With r²SCAN+rVV10, we obtain for intermetallic Sr3GaBi in C2/m a mean Sr Bader volume of 26.7 Å³, a mean Ga Bader volume of 44.4 Å³ and a mean Bi Bader volume of 60.5 Å³. Calculations on MnAmI6 (manganese americium iodide) in C2/m with r²SCAN+U+rVV10 yield a mean Mn Bader volume of 13.2 Å³, a mean Am Bader volume of 21.4 Å³ and a mean I Bader volume of 47.2 Å³. With r²SCAN+rVV10, we obtain for IrSe2F in P3m1 a mean Ir Bader volume of 18.6 Å³, a mean Se Bader volume of 21.7 Å³ and a mean F Bader volume of 17.4 Å³. With r2SCAN, we obtain for MnRh5Pd2 in I4/mmm a mean Mn Bader volume of 9.6 Å³, a mean Rh Bader volume of 14.7 Å³ and a mean Pd Bader volume of 14.5 Å³. With r²SCAN+rVV10, we obtain for C14H16N2NiO6 in P21/c a mean N Bader volume of 12.3 Å³, a mean H Bader volume of 4.8 Å³, a mean Ni Bader volume of 8.8 Å³, a mean C Bader volume of 8.8 Å³ and a mean O Bader volume of 16.0 Å³. With r²SCAN+rVV10, we obtain for C10H7NS in P-1 a mean C Bader volume of 10.4 Å³, a mean H Bader volume of 6.7 Å³, a mean N Bader volume of 23.7 Å³ and a mean S Bader volume of 25.9 Å³. Calculations on Tl3IF2 in P21/m with r²SCAN+rVV10 yield a mean Tl Bader volume of 29.2 Å³, a mean I Bader volume of 46.2 Å³ and a mean F Bader volume of 14.6 Å³. Calculations on Sc4AgAl in C2/m with r2SCAN yield a mean Sc Bader volume of 15.9 Å³, a mean Ag Bader volume of 30.1 Å³ and a mean Al Bader volume of 30.5 Å³.